Ag2Cd2I5Cl (Cm) | r²SCAN (remark: doubtful: the cell and its end members may not have kept one structure) | energy of mixing from AgCdCl3 and AgCdI3 in the C2/m structure: 3.367 meV/atom